Computed values

Within MACE-MPA-0 (machine-learned potential), tetragonal TaNi7As2 (I4/mmm, No. 139) is found to have a conventional cell volume (Z = 2) of 264.1 Å³.
monoclinic Mg3ZnO4 (Cm, No. 8) was studied in DFT-HSE06, where its conventional cell volume equals 189.3 Å³ and its number of formula units Z equals 2.